Computed values

formula & symmetry & experimental value & functional & result \\
\hline
orpiment (As2S3) & P21/c & As2S3 (amorphous): shear modulus = 6.1 GPa; As2S3 (amorphous, glass): Young's modulus = 15.8 GPa & r²SCAN+rVV10 & G-modulus 14 GPa; E 34 GPa \\
K₂Mo₃O₁₀ (dipotassium trimolybdate) & C2/c & density = 3.6 g/cm³ (single crystal, experimental density, direct density measurement) & r2SCAN & G-modulus 10.2 GPa; E 26.8 GPa; Poisson's ratio σ 0.32; theoretical density 3.58 g cm⁻³; incompressibility K 23.8 GPa; elastic anisotropy index Aᵁ 1.5 \\
Ca₂Ag₃TaO₆ & C2/m & - & r2SCAN & G-modulus 31.5 GPa; E 85.9 GPa; Poisson's ratio σ 0.36; theoretical density 6.16 g cm⁻³; incompressibility K 98.2 GPa; elastic anisotropy index Aᵁ 5.8 \\
Ca₂CoZrO₆ & P2₁/c & - & r²SCAN+U & G-modulus 90.6 GPa; E 232 GPa; Poisson's ratio σ 0.28; theoretical density 4.75 g cm⁻³; incompressibility K 179 GPa; elastic anisotropy index Aᵁ 0.09 \\
TiVSnC & P3̄m1 & - & r2SCAN & G-modulus 92.2 GPa; E 229 GPa; Poisson's ratio σ 0.24; theoretical density 6.73 g cm⁻³; incompressibility K 150 GPa; elastic anisotropy index Aᵁ 0.04 \\
Zr₃TiIn & Cmcm & - & r2SCAN & G-modulus 41.4 GPa; E 109 GPa; Poisson's ratio σ 0.32; theoretical density 6.69 g cm⁻³; incompressibility K 99.3 GPa; elastic anisotropy index Aᵁ 1.4 \\
Ca₂ZrO₄ & Pbam & - & r2SCAN & G-modulus 74 GPa; E 187 GPa \\
pyrite iron disulphide & Pa3̄ & shear modulus = 132.5 GPa (pyrite), Young's modulus = 299.9 GPa (pyrite) & r2SCAN & G-modulus 145 GPa; E 331 GPa \\
La4Co2Sn5 & C2/m & - & r2SCAN & G-modulus 36.2 GPa; E 90.7 GPa; Poisson's ratio σ 0.25; theoretical density 7.13 g cm⁻³; incompressibility K 59.7 GPa; elastic anisotropy index Aᵁ 0.49 \\
Y₅CN₄ & R3̄m & - & r2SCAN & G-modulus 111 GPa; E 270 GPa; Poisson's ratio σ 0.22; theoretical density 5.66 g cm⁻³; incompressibility K 159 GPa; elastic anisotropy index Aᵁ 0.00 \\
C₇H₇IN₂O₃ & P1̄ & - & r²SCAN+rVV10 & G-modulus 6.7 GPa; E 17.6 GPa; Poisson's ratio σ 0.31; theoretical density 2.26 g cm⁻³; incompressibility K 12.4 GPa; elastic anisotropy index Aᵁ 16 \\
Sr6IrPt & Amm2 & - & r²SCAN+rVV10 & G-modulus 13.0 GPa; E 32.9 GPa; Poisson's ratio σ 0.26; theoretical density 5.18 g cm⁻³; incompressibility K 22.0 GPa; elastic anisotropy index Aᵁ 0.45 \\
YNi₄Ge₂ & P4₂/mnm & - & r2SCAN & G-modulus 64 GPa; E 168 GPa \\
MnGa₄Al & I4/mcm & - & r2SCAN & G-modulus 32.7 GPa; E 85.2 GPa; Poisson's ratio σ 0.30; theoretical density 6.02 g cm⁻³; incompressibility K 71.1 GPa; elastic anisotropy index Aᵁ 0.54 \\
ThAgSbO & P4/nmm & - & r2SCAN & G-modulus 49 GPa; E 126 GPa \\
GdRu₃B₂ & P6/mmm & - & r2SCAN & G-modulus 99.9 GPa; E 262 GPa; Poisson's ratio σ 0.31; theoretical density 10.1 g cm⁻³; incompressibility K 230 GPa; elastic anisotropy index Aᵁ 0.22 \\
ScCu₁₄Al & Pmm2 & - & r2SCAN & G-modulus 47 GPa; E 128 GPa \\
Zr₄GaC₃ & P6₃/mmc & - & PBEsol & G-modulus 123 GPa; E 297 GPa \\
Zr₆FeBi₂ & P6̄2m & - & r2SCAN & G-modulus 49.7 GPa; E 128 GPa; Poisson's ratio σ 0.29; theoretical density 8.44 g cm⁻³; incompressibility K 101 GPa; elastic anisotropy index Aᵁ 0.68 \\
KSn₂I₅ & I4/mcm & - & r²SCAN+rVV10 & G-modulus 8.8 GPa; E 21.9 GPa; Poisson's ratio σ 0.24; theoretical density 5.02 g cm⁻³; incompressibility K 14.0 GPa; elastic anisotropy index Aᵁ 0.53 \\
CaFe₃F₉ & P2₁/m & - & r²SCAN+U & G-modulus 30.1 GPa; E 79.0 GPa; Poisson's ratio σ 0.31; theoretical density 3.78 g cm⁻³; incompressibility K 70.2 GPa; elastic anisotropy index Aᵁ 1.3 \\
Ca₆ThO₈ & Fm3̄m & - & r2SCAN & G-modulus 60 GPa; E 149 GPa \\
La₅Zn₄Sn & P4/mmm & - & r2SCAN & G-modulus 24.8 GPa; E 63.7 GPa; Poisson's ratio σ 0.29; theoretical density 6.53 g cm⁻³; incompressibility K 49.8 GPa; elastic anisotropy index Aᵁ 0.77 \\
CuSn₄ & P4/mmm & - & r2SCAN & G-modulus 13.8 GPa; E 38.5 GPa; Poisson's ratio σ 0.39; theoretical density 7.19 g cm⁻³; incompressibility K 60.1 GPa; elastic anisotropy index Aᵁ 3.6 \\
Mg3Ag2Ga & P4/mmm & - & r2SCAN & G-modulus 24.7 GPa; E 65.7 GPa; Poisson's ratio σ 0.33; theoretical density 5.45 g cm⁻³; incompressibility K 64.7 GPa; elastic anisotropy index Aᵁ 5.5 \\
Sc8Ni2Ag & C2/m & - & r2SCAN & G-modulus 24.0 GPa; E 64.5 GPa; Poisson's ratio σ 0.34; theoretical density 4.20 g cm⁻³; incompressibility K 68.0 GPa; elastic anisotropy index Aᵁ 0.56 \\
CaLa₂Mg₆ & P6/mmm & - & r2SCAN & G-modulus 20.7 GPa; E 51.1 GPa; Poisson's ratio σ 0.23; theoretical density 2.98 g cm⁻³; incompressibility K 30.9 GPa; elastic anisotropy index Aᵁ 0.68 \\
MgV₆Ge₆ & P6/mmm & - & r2SCAN & G-modulus 88.0 GPa; E 219 GPa; Poisson's ratio σ 0.25; theoretical density 6.44 g cm⁻³; incompressibility K 144 GPa; elastic anisotropy index Aᵁ 0.05 \\
EuPtIn & Pnma & - & r2SCAN & G-modulus 27.6 GPa; E 74.3 GPa; Poisson's ratio σ 0.35; theoretical density 10.9 g cm⁻³; incompressibility K 79.8 GPa; elastic anisotropy index Aᵁ 0.54 \\
CsPrTa₂O₇ & P4/mmm & - & r2SCAN & G-modulus 49 GPa; E 124 GPa \\
CsCr₅S₈ & C2/m & - & r2SCAN & G-modulus 40.2 GPa; E 99.7 GPa; Poisson's ratio σ 0.24; theoretical density 3.99 g cm⁻³; incompressibility K 62.3 GPa; elastic anisotropy index Aᵁ 0.51 \\
columbite manganese(II) niobate & - & - & r2SCAN & G-modulus 66 GPa; E 171 GPa \\